DFT-PBEsol run on SrSiVBiO8 (P3) finished: unit-cell volume (Z = 1) = 158.3 Å³, volume per atom = 13.19 Å³
SevenNet-l3i5 (machine-learned potential) run on ZnZrO3 (zinc zirconium oxide) (R3c) finished: unit-cell volume (hexagonal axes, 30 atoms) = 365.7 Å³
GAM run on Ge3Si3N8 (P-6) finished: unit-cell volume (14 atoms) = 160.3 Å³
r2SCAN+SOC run on Pt-Sn-Pb compound Pt2SnPb (P-6m2) finished: unit-cell volume (4 atoms) = 84.51 Å³, volume per atom = 21.13 Å³